Crystal	Space group	Method	Result
Mg2Ga2O5	P63/mmc	DFT (PBEsol)	unit cell volume (18 atoms) 197.3 Å³; volume per atom 10.96 Å³
ScZr3Cl4	R-3m	r2SCAN+D4	unit cell volume (hexagonal axes, Z = 6) 1098 Å³
TaAlCu4	F-43m	DFT (PBEsol)	unit cell volume 310.7 Å³; number of formula units Z 4
Na2Sn2Te3	I213	r2SCAN+rVV10	unit cell volume 842.2 Å³; number of formula units Z 4; volume per atom 30.08 Å³